formula	space group	functional	result
Mg2CdSn3O6	Cm	HSE	cell volume V 418.4 Å³; number of formula units Z 2; volume per atom 17.43 Å³
Ca1 Fe1 Sb2	P4/nmm	r²SCAN	cell volume V 197.0 Å³; number of formula units Z 2
C3 Mo4 Si1	Pmm2	optB88-vdW	cell volume V (8 atoms) 93.48 Å³
Pb4ZnS3Se2	I4mm	PET-OMat-S (machine-learned potential)	cell volume V (Z = 2) 536.3 Å³; volume per atom 26.81 Å³
berndtite (tin disulfide)	P-3m1	DFT-LDA	cell volume V 64.25 Å³; number of atoms in the cell 3
Ag1 Au2	Cmmm	TPSS	cell volume V (6 atoms) 106.6 Å³
Au1 In1 Pt1 Sr1	R3m	r²SCAN	cell volume V (hexagonal axes, 12 atoms) 295.7 Å³; volume per atom 24.64 Å³
alpha-TiPt	-	DFT-LDA	cell volume V (Z = 2) 59.23 Å³
TiNbCu4	F-43m	MACE-MPA-0 (machine-learned potential)	cell volume V 334.3 Å³; number of formula units Z 4
Fe9 Hf2 Sc1	R-3m	GGA-PBEsol	cell volume V (hexagonal axes, 36 atoms) 467.0 Å³
inverse perovskite Sr<sub>3</sub>PbO	-	r²SCAN	cell volume V (5 atoms) 138.4 Å³
Ag1 In1 O1	F-43m	GGA-PBEsol	cell volume V 196.7 Å³; number of atoms in the cell 12; volume per atom 16.39 Å³
Ni3 Pd1	Fmmm	GGA-PBEsol	cell volume V 184.5 Å³; number of atoms in the cell 16
Mg2 N3 Ta1	Cmc2<sub>1</sub>	r²SCAN	cell volume V 316.2 Å³; number of atoms in the cell 24
C3 Mn1 N3 Na1	R-3	r²SCAN	cell volume V (hexagonal axes, Z = 6) 697.9 Å³; volume per atom 14.54 Å³
C10H10Cl2N2Pd	C2/m	r2SCAN+rVV10	cell volume V 563.6 Å³; number of atoms in the cell 50; volume per atom 11.27 Å³
Ag2 La1 P2 Sr1	P-3m1	r²SCAN	cell volume V 137.9 Å³; number of formula units Z 1
Cs2 Na1 Rb3 Se3	Amm2	r2SCAN+rVV10	cell volume V 662.4 Å³; number of atoms in the cell 18; volume per atom 36.80 Å³
Ba1 In2 O4	P2/c	r²SCAN	cell volume V (14 atoms) 232.1 Å³
Cs2 H4 Pt1	I4/mmm	PET-MAD-S 1.6 (machine-learned potential)	cell volume V (Z = 2) 340.9 Å³; volume per atom 24.35 Å³
Al2 In3 P4 Sb1	R3m	r2SCAN+D3(BJ)-ATM	cell volume V (hexagonal axes) 747.7 Å³; number of formula units Z 3
wurtz-stannite AgCd2GaSe4	Pmn21	GGA-PBEsol	cell volume V (Z = 2) 420.5 Å³; volume per atom 26.28 Å³
N2 Sr2 Zn1	I4/mmm	MACE-MPA-0 (machine-learned potential)	cell volume V (Z = 2) 194.1 Å³; volume per atom 19.41 Å³
BaIr2O6	P-31m	GGA-PBEsol	cell volume V (Z = 1) 133.4 Å³; volume per atom 14.83 Å³